Simulation summary

Formula & Symmetry & Theory & dip position in the reflection spectrum [nm] & Reflectance R(λ$_{dip}$) [%] \\
\hline
Au$_2$BiSb & R$\bar{3}$m, no. 166 & r2SCAN+rVV10 & 610 & 75 \\
Sr$_2$Tc$_2$Ge$_2$N & C2/m, no. 12 & r²SCAN & 460 & 42 \\
ScHf$_4$Se$_8$ & R$\bar{3}$m, no. 166 & r²SCAN & 720 & 16 \\
Cu6GaGe & P-6m2 & r²SCAN & 420 & 47 \\
Ni4Zn5 & I4/mmm & r²SCAN & 400 & 43 \\
Er5Si3 & P63/mcm & r²SCAN & 520 & 45 \\
Ni$_4$Zn$_3$In & R$\bar{3}$m, no. 166 & r²SCAN & 410 & 24 \\
SrMg & Pm$\bar{3}$m, no. 221 & r²SCAN & 700 & 51 \\
CaLa$_3$Sb$_4$ & Pm$\bar{3}$m, no. 221 & r2SCAN+rVV10 & 600 & 29 \\
Ca$_3$In$_2$Ga & P$\bar{3}$m1, no. 164 & r²SCAN & 490 & 47 \\
YScCu4 & F-43m & r²SCAN & 480 & 47 \\
Sr$_2$RhPdAl$_4$ & Amm2, no. 38 & r²SCAN & 400 & 37 \\
V$_6$CrSi & Amm2, no. 38 & r²SCAN & 420 & 53 \\
MoRh2Al8 & Immm & r²SCAN & 580 & 43 \\
Mg4PtAu & P4/mmm & r²SCAN & 550 & 73 \\
La2Pt4ZnGa3 & P-4m2 & r²SCAN & 480 & 41 \\